DFT results

1. BiAsTeSe2 (space group R3m, rhombohedral): r2SCAN+rVV10 and r2SCAN average ion-clamped dielectric constant 23.29